Calculated properties

orthorhombic Fe-Pd-Ni compound Fe$_{4}$PdNi$_{5}$ (Pmmm), (110) slab, 8.2 Å thick layer / DFT (LDA) / electron work function: 5.00 eV
orthorhombic niobium germanide Nb$_{5}$Ge (Cmmm), (110) slab, top layer Ge, then Nb / DFT-r2SCAN / electron work function: 4.55 eV
trigonal iron nickel antimonide Fe$_{2}$Ni$_{9}$Sb (P$\bar{3}$m1), (10$\bar{1}$0) slab / DFT-r2SCAN / electron work function: 4.60 eV
monoclinic nickel iridium oxide NiIr$_{3}$O$_{6}$ (P2/m), (001) slab, top layer Ir$_{2}$O$_{2}$, then 2 O / DFT-r2SCAN / electron work function: 3.63 eV
triclinic copper platinum fluoride CuPt$_{2}$F$_{12}$ (P$\bar{1}$), (016) slab, top layer 2 F (out of CuPt$_{2}$F$_{12}$), then PtF$_{4}$ (out of CuPt$_{2}$F$_{12}$), CuPtF$_{8}$ (out of CuPt$_{2}$F$_{12}$), CuPt$_{2}$F$_{10}$ (out of CuPt$_{2}$F$_{12}$) and CuPt$_{2}$F$_{12}$ / r2SCAN+rVV10 (remark: The work function lies outside the usual range, so it may be wrong) / electron work function: 9.25 eV
tetragonal Sc-Pd-Ag compound Sc$_{2}$PdAg (P4/mmm), (110) slab, 14.1 Å thick layer / DFT-r2SCAN / electron work function: 3.55 eV
Ca2ScHfBi4 (P2/m), (001) surface, ending in half a plane of Ca over 2 Bi / r2SCAN+rVV10 / electron work function: 2.45 eV
tetragonal Hf-Ga compound Hf$_{2}$Ga (I4/mcm), (101) slab / DFT-r2SCAN / electron work function: 3.72 eV